C14H8AsF8N3S (space group C2/c) was studied in r2SCAN+rVV10, where its electrons per atom (filled shells, C 2p) equals 2.6, its band centre from the valence band top (filled shells, C 2p) equals -4.48 eV, its electrons per atom (filled shells, H 1s) equals 0.7, its band centre from the valence band top (filled shells, H 1s) equals -5.27 eV, its electrons per atom (filled shells, As 4s) equals 0.6 and its band centre from the valence band top (filled shells, As 4s) equals -10.85 eV.
Within r²SCAN, Ti2NbMn2 (space group Cmcm) is found to have an electrons per atom (filled shells, Ti 3d) of 2.9, a band centre from the Fermi level (filled shells, Ti 3d) of -1.61 eV, an electrons per atom (filled shells, Nb 4d) of 4.4, a band centre from the Fermi level (filled shells, Nb 4d) of -2.30 eV, an electrons per atom (filled shells, Mn 3d) of 6.0 and a band centre from the Fermi level (filled shells, Mn 3d) of -1.48 eV.
Within r2SCAN+rVV10, Ba2Sn2S5 (space group C2/m) is found to have an electrons per atom (filled shells, Ba 5p) of 6.0, a band centre from the Fermi level (filled shells, Ba 5p) of -13.54 eV, an electrons per atom (filled shells, Sn 5s) of 1.5, a band centre from the Fermi level (filled shells, Sn 5s) of -7.22 eV, an electrons per atom (filled shells, Sn 5p) of 1.9 and an electrons per atom (filled shells, S 3p) of 4.9.
K3Ir2O6 (space group R-3) was studied in r²SCAN, where its electrons per atom (filled shells, K 3p) equals 6.0, its band centre from the valence band top (filled shells, K 3p) equals -13.45 eV, its electrons per atom (filled shells, Ir 5d) equals 6.6, its band centre from the valence band top (filled shells, Ir 5d) equals -4.10 eV, its electrons per atom (filled shells, O 2p) equals 4.9 and its band centre from the valence band top (filled shells, O 2p) equals -3.98 eV.
CsLiUP2S8 (space group R-3c) was studied in r2SCAN+rVV10, where its electrons per atom (filled shells, S 3p) equals 4.6 and its band centre from the valence band top (filled shells, S 3p) equals -2.74 eV.
Within r²SCAN, Y6Mg5Ga (space group Cmmm) is found to have an electrons per atom (filled shells, Y 4d) of 2.4, a band centre from the Fermi level (filled shells, Y 4d) of -1.19 eV, an electrons per atom (filled shells, Ga 4s) of 1.3, a band centre from the Fermi level (filled shells, Ga 4s) of -6.16 eV, an electrons per atom (filled shells, Ga 4p) of 2.8 and a band centre from the Fermi level (filled shells, Ga 4p) of -1.73 eV.
CaYS2 (space group P6_3/mmc) was studied in r²SCAN, where its electrons per atom (filled shells, Y 4d) equals 2.1, its electrons per atom (filled shells, S 3p) equals 5.0 and its band centre from the Fermi level (filled shells, S 3p) equals -5.06 eV.
NiCo3Cr8S16 (space group R3m) was studied in r²SCAN, where its electrons per atom (filled shells, Ni 3d) equals 8.4, its band centre from the valence band top (filled shells, Ni 3d) equals -2.76 eV, its electrons per atom (filled shells, Co 3d) equals 7.4, its band centre from the valence band top (filled shells, Co 3d) equals -2.52 eV, its electrons per atom (filled shells, Cr 3d) equals 4.7 and its band centre from the valence band top (filled shells, Cr 3d) equals -2.23 eV.